First-principles data

CuMnIO<sub>6</sub> (space group P4<sub>2</sub>nm, No. 102) / r2SCAN / d<sub>NN</sub>(I–O): 1.90 Å / d<sub>NN</sub>(Mn–O): 1.94 Å / d<sub>NN</sub>(Cu–O): 2.00 Å
Sr<sub>2</sub>YPuO<sub>6</sub> (space group P2<sub>1</sub>/c, No. 14) / r2SCAN / d<sub>NN</sub>(Pu–O): 2.14 Å / d<sub>NN</sub>(Y–O): 2.25 Å / d<sub>NN</sub>(Sr–O): 2.50 Å
Sc<sub>6</sub>HfS<sub>8</sub> (space group Fm-3m, No. 225) / r2SCAN / d<sub>NN</sub>(Sc–S): 2.59 Å / d<sub>NN</sub>(Hf–S): 2.60 Å
AgSn (space group P2<sub>1</sub>/m, No. 11) / r2SCAN / NN Ag–Ag separation: 2.90 Å / d<sub>NN</sub>(Ag–Sn): 2.93 Å
PrNiGe3 (space group Cmmm) / r2SCAN / d<sub>NN</sub>(Ni–Ge): 2.35 Å / d<sub>NN</sub>(Pr–Ge): 3.12 Å
NbNi (space group R-3m, No. 166) / r2SCAN / NN Ni–Ni separation: 2.40 Å / d<sub>NN</sub>(Nb–Ni): 2.55 Å / NN Nb–Nb separation: 2.61 Å
BaPdTe (space group P63/mmc) / r2SCAN+rVV10 / d<sub>NN</sub>(Pd–Te): 2.72 Å / d<sub>NN</sub>(Ba–Pd): 3.53 Å
cerium tetraboride (space group P4/mbm, No. 127) / r2SCAN / NN B–B separation: 1.65 Å / d<sub>NN</sub>(Ce–B): 2.74 Å